- Al3ScO6 (space group R-3): PBEsol cell volume V (hexagonal axes, 60 atoms) 581.7 Å³, volume per atom 9.695 Å³
- RuPd3Ge2Si2 (space group P4mm): PBEsol cell volume V (Z = 1) 115.1 Å³
- Cs3RbAu2P2 (space group Pm): OFR2 cell volume V 262.1 Å³, number of formula units Z 1
- BaNi2O6 (space group P-31m): r2SCAN+U cell volume V (9 atoms) 118.2 Å³
- willemite-II silicon nitride (space group I-43d): SevenNet-l3i5+D3(BJ) (machine-learned potential) cell volume V 268.0 Å³, number of formula units Z 4, volume per atom 9.573 Å³
- rock-salt strontium selenide: optB88-vdW cell volume V (8 atoms) 247.2 Å³, volume per atom 30.90 Å³
- CaHg(CO3)2 (space group R-3): r2SCAN cell volume V (hexagonal axes, Z = 3) 368.1 Å³
- Mg4PbSiO8 (space group P3m1): LDA cell volume V (Z = 1) 157.5 Å³
- Cs3La2BiSe6 (space group C2/m): r2SCAN+rVV10 cell volume V 839.8 Å³, number of atoms in the cell 24
- Ca2PtGeP4 (space group P1): r2SCAN cell volume V (Z = 10) 1676 Å³
- ordered CdTe0.75S0.25 (space group P-43m): PBEsol cell volume V (8 atoms) 253.3 Å³
- CsCl-type TiFe: PBE cell volume V 25.79 Å³, number of atoms in the cell 2, volume per atom 12.89 Å³
- Sr2Ru2O7 (space group Fd-3m): r2SCAN cell volume V (88 atoms) 1138 Å³
- ZrSc2Pt3Cd3 (space group Amm2): PET-OMAD-S (machine-learned potential) cell volume V (18 atoms) 336.8 Å³, volume per atom 18.71 Å³
- NbNiGe2Si2 (space group C2): PBE cell volume V 183.1 Å³, number of atoms in the cell 12
- CuAu-ordered Al0.5Ga0.5N: PBEsol cell volume V (4 atoms) 43.66 Å³